DFT results

Within r2SCAN+rVV10, the cubic CdS(100)/YCuO<sub>2</sub>(11-20) interface is found to have an interfacial work of separation of 1.01 J m⁻², a shortest interfacial contact distance of 2.25 Å and a dipole-induced potential shift at the interface of 1.35 eV. the Bi<sub>2</sub>Se<sub>3</sub>(0001)/ZnSe(111)A interface was studied in r2SCAN+rVV10, where its interfacial work of separation equals 0.37 J m⁻², its shortest interfacial contact distance equals 2.87 Å and its dipole-induced potential shift at the interface equals -0.47 eV. the Cu<sub>3</sub>Al(001)/SrCaSn(001) interface was studied in r2SCAN+rVV10 (remark: this method failed a lab check: work of separation), where its interfacial work of separation equals 1.65 J m⁻². TaB(111) with a Li(110) overlayer was studied in r2SCAN+rVV10, where its interfacial work of separation equals 2.26 J m⁻², its min(W<sub>sep</sub>, 2γ_metal) equals 1.10 J m⁻², its Young contact angle θ<sub>Y</sub> equals 0 deg and its equilibrium interface separation d<sub>eq</sub> equals 1.82 Å. the CoSi<sub>2</sub>(111)/CaO(100) interface was studied in r2SCAN+rVV10 (remark: this method failed a lab check: work of separation), where its interfacial work of separation equals 1.15 J m⁻². the Pt(100)/cubic CdSe(100) interface was studied in r2SCAN+rVV10 (remark: this method failed a lab check: work of separation), where its interfacial work of separation equals 2.59 J m⁻². the Pt<sub>2</sub>Si(100)/Ba<sub>2</sub>SnO<sub>4</sub>(001) interface was studied in r2SCAN+rVV10 (remark: this method failed a lab check: work of separation), where its interfacial work of separation equals 1.07 J m⁻². Within r2SCAN+rVV10, the Na<sub>2</sub>S<sub>5</sub>(110)/Na<sub>2</sub>O(110) interface is found to have an interfacial work of separation of 0.586 J m⁻², a shortest interfacial contact distance of 1.73 Å and a dipole-induced potential shift at the interface of 0.385 eV. Within r2SCAN+rVV10, R-3m NiBr2(0001) on R-3m BaGeF6(11-20) is found to have an interfacial work of separation of 0.193 J m⁻², a shortest interfacial contact distance of 3.00 Å and a dipole-induced potential shift at the interface of -0.0359 eV. P3121 BeF2(10-10) on F-43m BeSe(110) was studied in r2SCAN+rVV10, where its interfacial work of separation equals 1.13 J m⁻², its shortest interfacial contact distance equals 1.54 Å and its dipole-induced potential shift at the interface equals 0.24 eV. Within r2SCAN+rVV10, the SnF<sub>4</sub>(001)/Ca<sub>3</sub>WO<sub>6</sub>(001) interface is found to have an interfacial work of separation of 0.570 J m⁻², a shortest interfacial contact distance of 2.34 Å and a dipole-induced potential shift at the interface of 2.04 eV. the Zr(0001)/ZrB<sub>2</sub>(0001) interface was studied in r2SCAN+rVV10, where its interfacial work of separation equals 8.41 J m⁻², its shortest interfacial contact distance equals 2.52 Å and its contact potential difference equals -1.75 eV. the ZnO(10-10)/GdVO<sub>4</sub>(110) interface was studied in r2SCAN+rVV10, where its interfacial work of separation equals 0.98 J m⁻², its shortest interfacial contact distance equals 1.98 Å and its dipole-induced potential shift at the interface equals -0.73 eV. N-terminated MoN(11−20) with an Ag(111) overlayer was studied in r2SCAN+rVV10, where its interfacial work of separation equals 1.07 J m⁻², its min(W<sub>sep</sub>, 2γ_metal) equals 1.07 J m⁻², its Young contact angle θ<sub>Y</sub> equals 98 deg and its equilibrium interface separation d<sub>eq</sub> equals 1.63 Å. Within r2SCAN+rVV10, the hexagonal GaN(10-10)/YVO<sub>4</sub>(110) interface is found to have an interfacial work of separation of 1.06 J m⁻², a shortest interfacial contact distance of 1.86 Å and a dipole-induced potential shift at the interface of -0.855 eV. the trigonal SiO<sub>2</sub>(10-10)/AlPO<sub>4</sub>(10-10) interface was studied in r2SCAN+rVV10, where its interfacial work of separation equals 2.72 J m⁻², its shortest interfacial contact distance equals 1.68 Å and its dipole-induced potential shift at the interface equals -1.73 eV.